DFT results

Formula, Symmetry, Case, Theory, d_max from Y to its first coordination shell [Å], Average transverse strain [%]
monoclinic Y4Hf2As5P, Cm, "ε_[010] = +2.4%, uniaxial", r2SCAN, 2.904, -0.595